DFT results

According to PBEsol, rhombohedral Sn2Mg3S2Te3 in R3m has a unit-cell volume (hexagonal axes, Z = 3) of 741.2 Å³.